- AuAg2Ga (P-6m2): PET-OMat-S (machine-learned potential) volume of the unit cell (Z = 1) 70.89 Å³
- Hf7Sn3O20 (P2/c, No. 13): r2SCANh volume of the unit cell (Z = 2) 724.2 Å³